First-principles data

Formula & Space group & Functional & Result \\
\hline
cubic potassium aluminate & - & r2SCAN meta-GGA & unit-cell volume (Z = 8) 509.1 Å³ \\
NbC & F-43m & LDA+SOC & unit-cell volume (Z = 4) 108.8 Å³; volume per atom 13.59 Å³ \\
Ba2Pt & P42/mnm & r2SCAN meta-GGA & unit-cell volume (Z = 2) 262.0 Å³; volume per atom 43.66 Å³ \\
BaBiZr & I4/mmm & r2SCAN meta-GGA & unit-cell volume (12 atoms) 456.6 Å³ \\
GaLiNiRu & F-43m & DFT-LDA & unit-cell volume (Z = 4) 185.6 Å³ \\
Al2O6Zn3 & R3m & DFT (PBEsol) & unit-cell volume (hexagonal axes, 33 atoms) 345.5 Å³; volume per atom 10.47 Å³ \\
CdGeO5Si & C2/c & r2SCAN meta-GGA & unit-cell volume 337.9 Å³; number of atoms in the cell 32 \\
AcLaP2 & R-3m & r2SCAN meta-GGA & unit-cell volume (hexagonal axes, 12 atoms) 355.9 Å³ \\
La4O4Se3 & Amm2 & PBEsol0 & unit-cell volume 450.0 Å³; number of formula units Z 2 \\
AgInZr2 & Cmmm & DFT (PBEsol) & unit-cell volume 161.5 Å³; number of formula units Z 2 \\
CuKO3Rb4 & Immm & r2SCAN meta-GGA & unit-cell volume 434.2 Å³; number of formula units Z 2 \\
AlAsInSb & Pmm2 & PET-OMAD-S+D3(BJ) (machine-learned potential) & unit-cell volume 110.1 Å³; number of atoms in the cell 4; volume per atom 27.53 Å³ \\